Calculated properties

Within MACE-MPA-0 (machine-learned potential), Ru2Ni3Si5 in #65 is found to have a volume of the conventional unit cell of 235.7 Å³, a number of formula units Z of 2 and a volume per atom of 11.78 Å³.
Within optB88-vdW, Ga5N2P2Sb in #160 is found to have a volume of the conventional unit cell (hexagonal axes, Z = 3) of 568.8 Å³.
Within r²SCAN, Hf2InC in #166 is found to have a unit-cell volume (hexagonal axes) of 210.8 Å³ and a number of atoms in the cell of 12.
Pb5Se4Te in #160 was studied in Hartree-Fock, where its unit cell volume (hexagonal axes) equals 1228 Å³ and its number of formula units Z equals 3.
BiGaO3 in #8 was studied in LDA, where its conventional cell volume (Z = 2) equals 127.4 Å³.
Within PET-OMAD-S (machine-learned potential), Nb3Ge in #221 is found to have a cell volume (Z = 1) of 66.70 Å³.
Within PET-OMat-S (machine-learned potential), NaAlSnTeSe3 in #1 is found to have a cell volume V of 230.1 Å³, a number of atoms in the cell of 7 and a volume per atom of 32.88 Å³.
Li3Ca3Zn5Sn in #44 was studied in r²SCAN, where its unit-cell volume equals 503.4 Å³, its number of atoms in the cell equals 24 and its volume per atom equals 20.98 Å³.
Nb10O23 in #2 was studied in r²SCAN, where its unit cell volume equals 913.4 Å³ and its number of formula units Z equals 2.
scheelite SrWO4 in I41/a was studied in PET-OMAD-S (machine-learned potential), where its unit cell volume equals 346.1 Å³ and its number of formula units Z equals 4.
Within PBEsol, CsRb3Pd2H8 in #81 is found to have a volume of the conventional unit cell of 296.4 Å³ and a number of atoms in the cell of 14.
Within r²SCAN, KIn(SO4)2 in #148 is found to have a volume of the unit cell (hexagonal axes, 36 atoms) of 491.8 Å³.
Within HSE06, BaPt2Zn2 in #139 is found to have a unit cell volume of 212.1 Å³ and a number of formula units Z of 2.
ScPd6Sn2 in #189 was studied in r2SCAN-L, where its unit cell volume (Z = 1) equals 154.1 Å³.
RuInO4 in #13 was studied in r²SCAN (remark: not the ground state), where its conventional cell volume equals 140.1 Å³, its number of atoms in the cell equals 12 and its volume per atom equals 11.67 Å³.
Within r²SCAN, KFeS2 in #122 is found to have a unit-cell volume (16 atoms) of 406.4 Å³.
WTi2CrN4 in #164 was studied in PBE (remark: not the ground state), where its unit cell volume (Z = 1) equals 77.02 Å³.
Within r2SCAN+rVV10, alpha-GeTe in #160 is found to have a volume of the unit cell (hexagonal axes) of 163.0 Å³ and a number of formula units Z of 3.
SiTe3O8 in Ia-3 was studied in HSE06, where its unit cell volume equals 1263 Å³, its number of formula units Z equals 8 and its volume per atom equals 13.16 Å³.
ZnAg3 in Pmmm was studied in OFR2, where its volume of the conventional unit cell equals 64.26 Å³, its number of formula units Z equals 1 and its volume per atom equals 16.06 Å³.
CsRbSr2I6 in #123 was studied in PET-OMat-S+D3(BJ) (machine-learned potential), where its unit cell volume equals 514.7 Å³ and its number of formula units Z equals 1.
Within r2SCAN+rVV10, NbAu5 in #65 is found to have a volume of the unit cell of 208.4 Å³, a number of atoms in the cell of 12 and a volume per atom of 17.37 Å³.
Within r²SCAN, Lu2WO6 in P-31c is found to have a volume of the unit cell (Z = 2) of 232.0 Å³.
Within r2SCAN+rVV10, Sc3Tc in #194 is found to have a volume of the conventional unit cell (Z = 2) of 158.1 Å³ and a volume per atom of 19.76 Å³.